Simulation summary

compound & space group & case & theory & ΔV_rel(Mg_i) [Å³] & Δμ_tot of the cell upon incorporation of a single Mg atom [μ_B] \\
\hline
Cr5N6 & P63/mcm & interstitial magnesium atom & r2SCAN meta-GGA & 11.5 & 2 \\